According to SCAN, Na2Ta4O11 in R-3c has a unit cell volume (hexagonal axes) of 1215 Å³ and a number of formula units Z of 6.
At the DFT (r2SCAN) level, AlAu<sub>2</sub>Y<sub>2</sub> in #127 shows a unit cell volume of 225.6 Å³, a number of formula units Z of 2 and a volume per atom of 22.56 Å³.
According to hybrid DFT (HSE06), Sr4PBiO in I4mm has a unit cell volume (Z = 2) of 410.7 Å³.
According to PET-OMat-S (machine-learned potential), Y2ScNb in Pmm2 has a unit cell volume of 103.3 Å³, a number of atoms in the cell of 4 and a volume per atom of 25.83 Å³.
At the hybrid DFT (HSE06) level, β-cadmium oxalate shows a unit cell volume of 171.8 Å³ and a number of atoms in the cell of 14.
At the hybrid DFT (HSE06) level, SnPd2SeS2 in C2/m (remark: doubtful: it relaxed to a cell whose proportions differ from the given one's by over 8%) shows a unit cell volume of 539.7 Å³ and a number of formula units Z of 4.
At the vdW-DF-cx level, CuIrSi<sub>2</sub>Zn<sub>4</sub> in #187 shows a unit cell volume (8 atoms) of 115.0 Å³.
According to r2SCAN+rVV10, AgPuRbTe<sub>3</sub> in #63 has a unit cell volume of 811.0 Å³ and a number of formula units Z of 4.
At the r2SCAN+rVV10 level, HgMn<sub>2</sub>Sn in #123 shows a unit cell volume (4 atoms) of 73.96 Å³ and a volume per atom of 18.49 Å³.
According to MS-B86bl, CdHgZn2Se4 in P-42m has a unit cell volume of 209.2 Å³ and a number of atoms in the cell of 8.
At the PET-OMat-S (machine-learned potential) level, HfIr3 in Pm-3m shows a unit cell volume (4 atoms) of 62.35 Å³.
According to r2SCAN+U, AsCNa<sub>3</sub>O<sub>7</sub>V in #11 has a unit cell volume (26 atoms) of 322.1 Å³.
At the DFT (r2SCAN) level, Sr3Ca3SnS8 in R-3m shows a unit cell volume (hexagonal axes, 45 atoms) of 1185 Å³ and a volume per atom of 26.33 Å³.
According to DFT-PBEsol, Al<sub>2</sub>GaN<sub>4</sub>Sc in #166 has a unit cell volume (hexagonal axes) of 223.5 Å³ and a number of formula units Z of 3.
According to DFT (r2SCAN), BaNi<sub>2</sub>P<sub>2</sub> in #139 has a unit cell volume (10 atoms) of 183.3 Å³.
According to r2SCAN+rVV10, Br<sub>4</sub>I<sub>2</sub>Rb<sub>2</sub>Te in #87 has a unit cell volume (Z = 2) of 665.6 Å³.
At the rVV10 level, C6H6BFO2 in P21/c shows a unit cell volume (Z = 4) of 600.4 Å³.
At the DFT (r2SCAN) level, Al<sub>2</sub>N<sub>3</sub>Y in #36 shows a unit cell volume (Z = 4) of 297.8 Å³ and a volume per atom of 12.41 Å³.
At the DFT-PBE level, Ge<sub>4</sub>SiSn<sub>3</sub> in #38 shows a unit cell volume of 359.3 Å³, a number of formula units Z of 2 and a volume per atom of 22.46 Å³.
At the r2SCAN+D3(BJ) level, caesium borohydride in #216 shows a unit cell volume (24 atoms) of 384.4 Å³.
At the SevenNet-l3i5 (machine-learned potential) level, Cu<sub>2</sub>Se<sub>3</sub>Si in #44 shows a unit cell volume (Z = 2) of 255.5 Å³.
At the DFT (r2SCAN) level, hexagonal barium diphosphate shows a unit cell volume (Z = 3) of 541.5 Å³ and a volume per atom of 16.41 Å³.
According to DFT (r2SCAN), Cr<sub>13</sub>V<sub>3</sub> in #38 has a unit cell volume (Z = 2) of 414.1 Å³ and a volume per atom of 12.94 Å³.
At the r2SCAN+rVV10 level, LaPtRuSi<sub>2</sub> in #129 shows a unit cell volume (Z = 2) of 177.3 Å³ and a volume per atom of 17.73 Å³.
At the r2SCAN0 level, potassium telluride in #225 shows a unit cell volume (12 atoms) of 544.1 Å³.
At the HSE12s level, AsNbPTa in #25 shows a unit cell volume of 130.9 Å³ and a number of formula units Z of 2.
At the DFT (r2SCAN) level, AgPbPr in #186 (remark: not the ground state) shows a unit cell volume (Z = 2) of 161.1 Å³ and a volume per atom of 26.85 Å³.
According to r2SCAN+rVV10, Pt<sub>2</sub>RhSn in #123 has a unit cell volume of 62.66 Å³ and a number of atoms in the cell of 4.
According to DFT-PBEsol, GdIn<sub>4</sub>La<sub>3</sub> in #123 has a unit cell volume of 229.0 Å³ and a number of formula units Z of 1.
According to DFT-PBE, yttrium tantalate in #119 has a unit cell volume of 179.9 Å³ and a number of atoms in the cell of 12.
At the MS-B86bl level, NSnTi<sub>2</sub> in #194 shows a unit cell volume of 115.3 Å³ and a number of atoms in the cell of 8.
According to r2SCAN+D4, cubic lithium iodide has a unit cell volume (Z = 4) of 214.4 Å³.